Calculations on orthorhombic perovskite CoNaF3 with hybrid DFT (HSE06) yield a magnetic moment of 0.00 μB per formula unit.
Calculations on AlCdKP2 [P2/m] with DFT (r2SCAN) yield a total magnetic moment of 0.00 μB/formula unit.
With DFT (r2SCAN), we obtain for NiK6O4 [P63mc] (remark: another spin order may be lower) a total magnetic moment of 2.00 μB per formula unit.
Calculations on SbB3O6 [P212121] with r²SCAN+rVV10 yield a total spin moment of 0.00 μB per formula unit.
Calculations on Ni8P [I4/mmm] with HSE12s (remark: doubtful: the run may have ended in a false, metastable or unconverged electronic or spin state) yield a total spin moment per formula unit of 6.23 μB.
With DFT (r2SCAN), we obtain for FePd (iron palladium) [R-3m] a magnetic moment of 3.37 μB per formula unit.
With DFT (r2SCAN), we obtain for GeSi2O6 [P43212] a net magnetic moment of 0.00 μB per formula unit.
With r²SCAN+rVV10, we obtain for scheelite-type holmium arsenate (remark: 4f moments left out) a net magnetisation per formula unit of 0.00 μ_B.
Calculations on Rh4ScSi2 [P42/mnm] with DFT (r2SCAN) yield a net magnetisation per formula unit of 0.00 μ_B.
Calculations on Ru2SrBaO6 [P4/mmm] with RPBE yield a magnetic moment of 3.63 μB per formula unit.
Calculations on NiSi3P4 [I-42m] with DFT (r2SCAN) yield a magnetic moment per formula unit of 0.00 μB.
With DFT-PBEsol, we obtain for MgMnIn4Se8 [R3m] (remark: not the ground state) a total spin moment per formula unit of 4.85 μB.
With DFT-PBEsol, we obtain for Ni2PtCoMn2 [P4mm] (remark: another spin order may be lower) a magnetic moment of 8.74 μB per formula unit.
With r²SCAN+U, we obtain for K3CrF6 [Fm-3m] a total magnetic moment of 3.0 μB per formula unit.
Calculations on NiTa2Se6 [P-3m1] with r²SCAN+rVV10 (remark: the magnetic order is undecided) yield a magnetic moment of 1.33 μB/formula unit.
With DFT (r2SCAN), we obtain for AgSr4Ba3 [P4/mmm] a total magnetic moment of 0.00 μB per formula unit.
With DFT (r2SCAN), we obtain for AlCoNb [P4122] (remark: the magnetic order is undecided) a net magnetic moment of 1.68 μB per formula unit.
Calculations on BaGeC [R-3m] with DFT (r2SCAN) yield a total magnetic moment per formula unit of 0.00 μB.
With r²SCAN+U, we obtain for TaVO4 [I41md] a total spin moment per formula unit of 2.00 μB.
With r²SCAN+U, we obtain for VCrZnO4 [Imma] a net magnetic moment of 1.00 μB/formula unit.
Calculations on SnMg2S4 [I4/mmm] with DFT (r2SCAN) yield a magnetic moment per formula unit of 0.00 μB.
With DFT (LDA), we obtain for MoYSi [P4/nmm] a magnetic moment of 0.00 μB per formula unit.
Calculations on UInNS2 [P4/nmm] with DFT (r2SCAN) (remark: the magnetic order is undecided) yield a total magnetic moment of 1.65 μB/formula unit.
With DFT-PBEsol, we obtain for MnRhPtAl [F-43m] (remark: another spin order may be lower) a total magnetic moment of 4.51 μB per formula unit.